At the PBEsol level, RhZr$_{24}$O$_{47}$ (No. 1) shows a magnetic moment per formula unit of 1.00 μB. According to r²SCAN, Hf$_{2}$TaMn$_{3}$ (No. 194) has a magnetic moment per formula unit of 0.00 μB. At the PBEsol level, FeMn$_{3}$Al$_{2}$ (No. 123) (remark: doubtful: two programs disagree under PBEsol; another spin order may be lower) shows a magnetic moment per formula unit of 5.16 μB. According to r2SCAN+rVV10, ZnTiSb2O6 (I-42d) has a magnetic moment per formula unit of 0.00 μB.